Calculated properties

| compound | symmetry | system | method | result |
|---|---|---|---|---|
| Ca₂Ni₅Cu₅ | #47 | - | r2SCAN | unscreened plasma frequency 3.32 eV; root mean square (RMS) electron velocity on the Fermi surface 3.58 ×10⁵ m/s; interconnect figure of merit ρλ 17.3 ×10⁻¹⁶ Ω m²; lowest Drude plasma frequency 2.75 eV; maximum plasma frequency 3.83 eV; best-axis ρλ 14.5 ×10⁻¹⁶ Ω m² |
| AgCd₂InSe₄ | #121 | - | r2SCAN | modulus of rigidity (G) 14 GPa; Young's modulus (Y) 39 GPa |
| ScZrCu | Fmmm | - | r2SCAN | V/N 19.1 Å^3/atom |
| Al₂WO₆ | #162 | (0001) slab, top layer a half-occupied layer of Al, then 3 O | r2SCAN | change in distance of the outermost Al atoms from the slab midplane on relaxation -1.91 Å |